DFT results

According to DFT-HSE06, LuAuO2 in P6_3/mmc (on the lattice of ScAuO2) has a calculated band gap of 3.04 eV. According to G0W0+BSE, cubic perovskite rubidium cadmium trifluoride has a lowest direct exciton binding energy of 1.350 eV, a photon energy of the first optically allowed exciton resonance of 6.583 eV, a lowest photon energy hν with α ≥ 10 μm⁻¹ of 6.360 eV, a reflectivity at 589 nm of 4.264 % and a refractive index at 589 nm of 1.520. At the r2SCAN+rVV10 and r2SCAN level, ordered W0.5Mo0.5Se0.5S1.5 in P-6m2 shows a C11 of 232 GPa, a C12 of 55.8 GPa, a C13 of 10.4 GPa, a C33 of 48.6 GPa and a C44 of 15.7 GPa. At the r2SCAN+U level, Pu2HCl8 in P-1 shows a nearest-neighbour H–Cl distance of 1.55 Å and a nearest-neighbour Pu–Cl distance of 2.69 Å. According to DFT-HSE06, CsTbCdCl6 in P312 (remark: 4f levels left out) has a calculated band gap of 5.66 eV. At the DFT-r2SCAN level, Ni4Rh3Ir4 in Immm shows an ωp of 4.26 eV, an rms Fermi velocity ⟨v_F²⟩^(1/2) of 2.88 ×10⁵ m/s, a ρλ of 8.86 ×10⁻¹⁶ Ω m², a minimum plasma frequency of 2.67 eV, a maximum plasma energy ħω_p of 5.43 eV and a resistivity scaling figure of merit ρλ for the best axis of 5.93 ×10⁻¹⁶ Ω m². At the DFT-r2SCAN level, Sr7Ir4O15 in P2_1 shows an iridium 5d occupation number per atom of 6.7, an Ir 5d-band center vs. VBM (occupied states) of -3.85 eV, an oxygen 2p occupation number per atom of 5.1 and an O 2p-band center vs. VBM (occupied states) of -3.66 eV. At the r2SCAN+U level, RaWF6 in C2/m shows a Bader volume averaged over Ra sites of 26.8 Å³, a Bader volume averaged over W sites of 11.6 Å³ and a Bader volume averaged over F sites of 14.8 Å³.